## Li₄Ba₃Bi₄ (Immm), start: PBEsol
G₀W₀@PBEsol results
Z(EF) from PBEsol-based G0W0: 0.687
Fermi-level band narrowing in one-shot GW starting from PBEsol: -18 %
occupied quasiparticle bandwidth from one-shot GW on PBEsol: 3.43 eV